r2SCAN+rVV10 run on C14H8N2O4 (Pc) finished: electron mass parallel to the b-axis = 5.6 m_e, conduction-band effective mass along c = 12 m_e
DFT-r2SCAN run on SrAgSbS3 (P21/m) finished: electron mass parallel to the b-axis = 0.17 m_e, electron effective mass along a direction 3° from [100] = 0.59 m_e, electron effective mass in a direction tilted 3 degrees from the perpendicular to the ab plane = 6.7 m_e
DFT-r2SCAN run on Ca1 Ge1 O3 (I41/a) finished: effective mass of conduction electrons within the a–b plane = 0.43 m_e, conduction-band effective mass along c = 0.44 m_e
r2SCAN+rVV10 run on As4 Cd1 Ge2 Mg1 (I-4) finished: effective mass of conduction electrons within the a–b plane = 0.078 m_e, conduction-band effective mass along c = 0.076 m_e
r2SCAN+rVV10 run on C2H8I2N4S2 (C2/c) finished: effective mass of conduction electrons along a direction inclined 5° to the reciprocal lattice vector a* = 2.9 m_e, electron mass parallel to the b-axis = 3.9 m_e, effective mass of electrons at an angle of 5° to the crystallographic c axis = 31 m_e
r2SCAN+rVV10 run on Ag2 Hg7 I6 P8 (C2/m) finished: electron mass parallel to the b-axis = 0.39 m_e, electron effective mass in a direction tilted 19 degrees from the perpendicular to the ab plane = 0.42 m_e, electron effective mass along a direction 19° from [100] = 1.8 m_e
r2SCAN+rVV10 run on H13 N3 O8 S2 (C2) finished: electron effective mass along a direction 12° from [100] = 0.53 m_e, electron mass parallel to the b-axis = 0.54 m_e, electron effective mass in a direction tilted 12 degrees from the perpendicular to the ab plane = 0.55 m_e
r2SCAN+rVV10 run on Ba3P2O2S6 (P-3m1) finished: effective mass of conduction electrons within the a–b plane = 0.41 m_e, conduction-band effective mass along c = 1.4 m_e
DFT-r2SCAN run on BiMg2ZrO6 (R3) finished: effective mass of conduction electrons within the a–b plane = 1.3 m_e, conduction-band effective mass along c = 1.4 m_e
r2SCAN+rVV10 run on C16H34N6O4S2 (P-1) finished: electron effective mass me* (16° off the b-axis) = 1.3 m_e, electron effective mass along a direction 5° from [100] = 2.8 m_e, electron effective mass in a direction tilted 7 degrees from the perpendicular to the ab plane = 4.7 m_e
r2SCAN+rVV10 run on H (P63/mmc) finished: effective mass of conduction electrons within the a–b plane = 1.1 m_e, conduction-band effective mass along c = 0.51 m_e
r2SCAN+U+rVV10 run on Cl6 Cr1 Sr1 Tl1 (P-31c) finished: effective mass of conduction electrons within the a–b plane = 5.0 m_e, conduction-band effective mass along c = 3.4 m_e
r2SCAN+rVV10 run on Ag1 Cs1 S3 Zr1 (P21/m) finished: electron mass parallel to the b-axis = 0.45 m_e, effective mass of conduction electrons along a direction inclined 9° to the reciprocal lattice vector a* = 1.7 m_e, effective mass of electrons at an angle of 9° to the crystallographic c axis = 3.9 m_e
DFT-r2SCAN run on Al2 O9 Se3 (P63/m) finished: effective mass of conduction electrons within the a–b plane = 2.3 m_e, conduction-band effective mass along c = 1.2 m_e
r2SCAN+U+rVV10 run on Cs4 Fe1 O3 (P-1) finished: effective electron mass at 11° to the [110] direction = 0.45 m_e, effective electron mass at 18° to the [1−10] direction = 0.48 m_e, electron effective mass in a direction tilted 19 degrees from the perpendicular to the ab plane = 0.61 m_e
DFT-r2SCAN run on Al1 In1 O3 (P63/mmc) finished: effective mass of conduction electrons within the a–b plane = 0.30 m_e, conduction-band effective mass along c = 0.31 m_e
r2SCAN+rVV10 run on Cd2 Mg2 Rb1 Sb3 (Pmmm) finished: electron effective mass along a = 0.14 m_e, electron mass parallel to the b-axis = 0.16 m_e, conduction-band effective mass along c = 0.26 m_e
r2SCAN+rVV10 run on Cl5 F1 Os1 Rb2 (I4mm) finished: effective mass of conduction electrons within the a–b plane = 27 m_e, conduction-band effective mass along c = 45 m_e
r2SCAN+rVV10 run on C2H6N2O (P212121) finished: electron effective mass along a = 0.84 m_e, conduction-band effective mass along c = 1.1 m_e, electron mass parallel to the b-axis = 2.3 m_e
DFT-r2SCAN run on Fe1 K2 P2 S6 (P21/c) finished: electron mass parallel to the b-axis = 24 m_e, electron effective mass along a direction 11° from [100] = 30 m_e, electron effective mass in a direction tilted 11 degrees from the perpendicular to the ab plane = 36 m_e
DFT-r2SCAN run on TlCrP2S7 (C2) finished: electron mass parallel to the b-axis = 1.6 m_e, conduction-band effective mass along c = 9.1 m_e, me* (⊥ bc) = 29 m_e
r2SCAN+rVV10 run on CuInI3Br (P1) finished: effective electron mass at 5° to the [1−10] direction = 0.33 m_e, effective electron mass at 4° to the [110] direction = 0.48 m_e, electron effective mass in a direction tilted 6 degrees from the perpendicular to the ab plane = 0.62 m_e
r2SCAN+rVV10 run on RbNaCaCl4 (Imma) finished: conduction-band effective mass along c = 0.50 m_e, electron effective mass along a = 0.50 m_e, electron mass parallel to the b-axis = 0.52 m_e
r2SCAN+rVV10 run on La2MgTe4 (I-42d) finished: effective mass of conduction electrons within the a–b plane = 0.86 m_e, conduction-band effective mass along c = 0.64 m_e